Formula  Symmetry  Method  Result
Zn3SSe2  No. 36  SOGGA11  cell volume V (24 atoms) 550.7 Å³
CdMo2B2  No. 119  r2SCAN meta-GGA  cell volume V 249.0 Å³; number of formula units Z 4
In5GaN6  No. 156  PET-MAD-S 1.6 (machine-learned potential)  cell volume V 178.3 Å³; number of formula units Z 1
W2Cr3Si  Amm2  MS1  cell volume V (Z = 2) 155.2 Å³
SnAg2Au  No. 156  r2SCAN meta-GGA  cell volume V (Z = 1) 78.12 Å³
AlVTi5C3  No. 160  DFT (PBEsol)  cell volume V (hexagonal axes, Z = 3) 378.4 Å³
Hg3ZnS4  No. 38  r2SCAN meta-GGA  cell volume V 407.4 Å³; number of formula units Z 2; volume per atom 25.46 Å³
Zn2STe  No. 160  Stillinger-Weber (force field)  cell volume V (hexagonal axes) 291.3 Å³; number of atoms in the cell 12; volume per atom 24.28 Å³
GdCsO2  No. 194  MACE-MPA-0 (machine-learned potential)  cell volume V (8 atoms) 155.3 Å³
ZnCdSb2  No. 14  r2SCAN meta-GGA  cell volume V 429.8 Å³; number of formula units Z 4; volume per atom 26.86 Å³
Au5PdV2  No. 139  SevenNet-0 (machine-learned potential)  cell volume V (16 atoms) 270.7 Å³
PtNi2Si4  R-3m  vdW-DF-cx  cell volume V (hexagonal axes, Z = 3) 286.7 Å³
cubic YbCsCl3  -  SG4  cell volume V (5 atoms) 150.3 Å³
AgLu3O6  No. 2  r2SCAN meta-GGA  cell volume V (Z = 1) 127.8 Å³
Cu2GeSSe2  No. 36  DFT (PBEsol)  cell volume V 480.0 Å³; number of atoms in the cell 24; volume per atom 20.00 Å³
AuCaBaAs  No. 216  SevenNet-l3i5 (machine-learned potential)  cell volume V (16 atoms) 457.9 Å³
PdCoFe2  No. 123  DFT (PBE)  cell volume V 50.76 Å³; number of atoms in the cell 4
MoV3Ta8  No. 107  MACE-MPA-0 (machine-learned potential)  cell volume V (24 atoms) 404.2 Å³; volume per atom 16.84 Å³
Sr2Ti6O11N2  C2/m  r2SCANh  cell volume V (42 atoms) 517.0 Å³
Pb2MgS2Se  No. 71  LAK  cell volume V (Z = 2) 307.1 Å³; volume per atom 25.59 Å³
Rh6NbTa  No. 123  PET-OMat-S (machine-learned potential)  cell volume V 118.2 Å³; number of atoms in the cell 8
Zn6Cd4Se3STe6  No. 8  r2SCAN meta-GGA  cell volume V 1133 Å³; number of formula units Z 2
SrBiSbO6  P312  DFT (PBE)  cell volume V 142.6 Å³; number of formula units Z 1
Ti2Hf2CN3  No. 166  PET-MAD-S 1.6 (machine-learned potential)  cell volume V (hexagonal axes) 260.0 Å³; number of formula units Z 3